Calculated properties

Sr2NiBiN (space group P4/mmm) by r²SCAN => unscreened free-carrier plasma energy ħω_p 4.34 eV, minimum unscreened ħω_p over polarizations 1.06 eV, lowest bulk plasmon energy 5.65 eV, interband absorption edge 0.72 eV, αs (opaque sample) 54 %
Y₃Ir₂Ga₉ (space group Immm, orthorhombic) by r²SCAN => unscreened free-carrier plasma energy ħω_p 2.96 eV, minimum unscreened ħω_p over polarizations 2.75 eV, lowest bulk plasmon energy 15.13 eV, αs (opaque sample) 44 %, luminous transmittance of a 10 nm thick film 18 %, spectral width of the indefinite-permittivity range 0.00 eV
La3Pt4Ga2 (space group C2/m) by r²SCAN => unscreened free-carrier plasma energy ħω_p 3.48 eV, minimum unscreened ħω_p over polarizations 2.74 eV, lowest bulk plasmon energy 13.00 eV, plasmonic quality factor −ε1/ε2 at 633 nm 0.18, αs (opaque sample) 43 %, luminous transmittance of a 10 nm thick film 36 %
La₃Cu₄Sn₂Ge₂ (space group Immm, orthorhombic) by r²SCAN => unscreened free-carrier plasma energy ħω_p 2.66 eV, minimum unscreened ħω_p over polarizations 2.17 eV, lowest bulk plasmon energy 13.64 eV, αs (opaque sample) 50 %, luminous transmittance of a 10 nm thick film 24 %, spectral width of the indefinite-permittivity range 0.00 eV
Ca₄AuSnN₂ (space group Amm2, orthorhombic) by r²SCAN => unscreened free-carrier plasma energy ħω_p 3.03 eV, minimum unscreened ħω_p over polarizations 0.71 eV, lowest bulk plasmon energy 10.94 eV, interband absorption edge 0.54 eV, αs (opaque sample) 60 %, luminous transmittance of a 10 nm thick film 44 %
AgAu₇Ga₂Sb₂ (space group I4/mmm, tetragonal) by r²SCAN => unscreened free-carrier plasma energy ħω_p 6.00 eV, minimum unscreened ħω_p over polarizations 3.12 eV, plasmonic quality factor −ε1/ε2 at 633 nm 1.2, αs (opaque sample) 21 %, luminous transmittance of a 10 nm thick film 26 %, spectral width of the indefinite-permittivity range 0.00 eV
Ti₃ZnGa₂ (space group P4/mmm, tetragonal) by r²SCAN => unscreened free-carrier plasma energy ħω_p 3.73 eV, minimum unscreened ħω_p over polarizations 2.32 eV, lowest bulk plasmon energy 15.65 eV, αs (opaque sample) 45 %, luminous transmittance of a 10 nm thick film 26 %, spectral width of the indefinite-permittivity range 0.00 eV
YZr₂In (space group P4/mmm, tetragonal) by r²SCAN => unscreened free-carrier plasma energy ħω_p 2.87 eV, minimum unscreened ħω_p over polarizations 2.76 eV, lowest bulk plasmon energy 14.33 eV, plasmonic quality factor −ε1/ε2 at 633 nm 0.40, αs (opaque sample) 39 %, luminous transmittance of a 10 nm thick film 24 %
Y3Cu2In3 (space group P-62m) by r²SCAN => unscreened free-carrier plasma energy ħω_p 4.13 eV, minimum unscreened ħω_p over polarizations 3.16 eV, lowest bulk plasmon energy 12.72 eV, plasmonic quality factor −ε1/ε2 at 633 nm 0.42, αs (opaque sample) 41 %, luminous transmittance of a 10 nm thick film 31 %
VNiRuRh (space group Pmmm, orthorhombic) by r²SCAN => unscreened free-carrier plasma energy ħω_p 5.17 eV, minimum unscreened ħω_p over polarizations 4.44 eV, lowest bulk plasmon energy 9.48 eV, plasmonic quality factor −ε1/ε2 at 633 nm 0.31, αs (opaque sample) 28 %, luminous transmittance of a 10 nm thick film 8 %
La₂Pd₄Zn₃ (space group Cmce, orthorhombic) by r²SCAN => unscreened free-carrier plasma energy ħω_p 2.77 eV, minimum unscreened ħω_p over polarizations 2.46 eV, lowest bulk plasmon energy 10.56 eV, plasmonic quality factor −ε1/ε2 at 633 nm 0.09, αs (opaque sample) 42 %, luminous transmittance of a 10 nm thick film 29 %
PaRuPH (space group P4/nmm) by r²SCAN => unscreened free-carrier plasma energy ħω_p 3.32 eV, minimum unscreened ħω_p over polarizations 2.80 eV, lowest bulk plasmon energy 18.20 eV, αs (opaque sample) 50 %, luminous transmittance of a 10 nm thick film 24 %, spectral width of the indefinite-permittivity range 0.00 eV
Pd₃CuGa₄ (space group R3, rhombohedral) by r²SCAN => unscreened free-carrier plasma energy ħω_p 4.94 eV, minimum unscreened ħω_p over polarizations 4.55 eV, lowest bulk plasmon energy 17.09 eV, αs (opaque sample) 41 %, luminous transmittance of a 10 nm thick film 15 %, spectral width of the indefinite-permittivity range 0.00 eV
Hf₅Ru₄Zn (space group P4/mmm, tetragonal) by r²SCAN => unscreened free-carrier plasma energy ħω_p 2.60 eV, minimum unscreened ħω_p over polarizations 1.91 eV, lowest bulk plasmon energy 13.23 eV, αs (opaque sample) 46 %, luminous transmittance of a 10 nm thick film 20 %, spectral width of the indefinite-permittivity range 0.00 eV
Zr₃Al (space group Pm-3n, cubic) by r²SCAN => unscreened free-carrier plasma energy ħω_p 3.52 eV, lowest bulk plasmon energy 15.77 eV, plasmonic quality factor −ε1/ε2 at 633 nm 0.33, αs (opaque sample) 34 %, luminous transmittance of a 10 nm thick film 21 %, average interband ε₂ between 800 and 2500 nm 54
LaNi₂Si (space group R-3m, rhombohedral) by r²SCAN => unscreened free-carrier plasma energy ħω_p 4.97 eV, minimum unscreened ħω_p over polarizations 3.20 eV, lowest bulk plasmon energy 13.68 eV, plasmonic quality factor −ε1/ε2 at 633 nm 0.44, αs (opaque sample) 40 %, luminous transmittance of a 10 nm thick film 33 %
YZn₄ (space group I4/mmm, tetragonal) by r²SCAN => unscreened free-carrier plasma energy ħω_p 4.65 eV, minimum unscreened ħω_p over polarizations 4.20 eV, lowest bulk plasmon energy 13.12 eV, plasmonic quality factor −ε1/ε2 at 633 nm 0.34, αs (opaque sample) 34 %, luminous transmittance of a 10 nm thick film 17 %
La₄Si₂Sb (space group I-42d, tetragonal) by r²SCAN => unscreened free-carrier plasma energy ħω_p 1.74 eV, minimum unscreened ħω_p over polarizations 1.38 eV, lowest bulk plasmon energy 12.97 eV, αs (opaque sample) 55 %, luminous transmittance of a 10 nm thick film 33 %, spectral width of the indefinite-permittivity range 0.00 eV
Pd₂Pt₈Al (space group Immm, orthorhombic) by r²SCAN => unscreened free-carrier plasma energy ħω_p 4.18 eV, minimum unscreened ħω_p over polarizations 3.53 eV, lowest bulk plasmon energy 22.68 eV, plasmonic quality factor −ε1/ε2 at 633 nm 0.75, αs (opaque sample) 26 %, luminous transmittance of a 10 nm thick film 18 %
Sr₂Rh₃CuZn₄ (space group P-4m2, tetragonal) by r²SCAN => unscreened free-carrier plasma energy ħω_p 3.83 eV, minimum unscreened ħω_p over polarizations 3.45 eV, lowest bulk plasmon energy 11.32 eV, plasmonic quality factor −ε1/ε2 at 633 nm 0.32, αs (opaque sample) 38 %, luminous transmittance of a 10 nm thick film 29 %
Y₂PtCu (space group Pmc2₁, orthorhombic) by r²SCAN => unscreened free-carrier plasma energy ħω_p 3.29 eV, minimum unscreened ħω_p over polarizations 2.88 eV, lowest bulk plasmon energy 12.66 eV, plasmonic quality factor −ε1/ε2 at 633 nm 0.42, αs (opaque sample) 41 %, luminous transmittance of a 10 nm thick film 38 %
Heusler LaAu2In (space group Fm-3m) by r²SCAN => unscreened free-carrier plasma energy ħω_p 5.76 eV, lowest bulk plasmon energy 12.06 eV, plasmonic quality factor −ε1/ε2 at 633 nm 1.4, αs (opaque sample) 30 %, luminous transmittance of a 10 nm thick film 51 %, average interband ε₂ between 800 and 2500 nm 42
Ba₂PdIn₄Ga₃ (space group P-4m2, tetragonal) by r²SCAN => unscreened free-carrier plasma energy ħω_p 4.01 eV, minimum unscreened ħω_p over polarizations 3.05 eV, lowest bulk plasmon energy 11.14 eV, plasmonic quality factor −ε1/ε2 at 633 nm 0.28, αs (opaque sample) 38 %, luminous transmittance of a 10 nm thick film 21 %
RhPt₃ (space group Pm-3m, cubic) by r²SCAN => unscreened free-carrier plasma energy ħω_p 8.00 eV, plasmonic quality factor −ε1/ε2 at 633 nm 0.87, αs (opaque sample) 21 %, luminous transmittance of a 10 nm thick film 14 %, average interband ε₂ between 800 and 2500 nm 53